At the r2SCAN+rVV10 level, InSBr (P3m1) shows a unit cell volume (Z = 1) of 78.38 Å³ and a volume per atom of 26.13 Å³.
According to DFT-PBE, In₄Ga₂P₃Sb₃ (P3m1) has a unit cell volume (12 atoms) of 358.7 Å³ and a volume per atom of 29.89 Å³.
According to DFT (r2SCAN), PuPb₃ (Pm-3m) has a cell volume V of 115.0 Å³ and a number of formula units Z of 1.
According to r2SCAN+U, MnAlZrO₅ (P2₁/c) has a cell volume V (64 atoms) of 657.9 Å³ and a volume per atom of 10.28 Å³.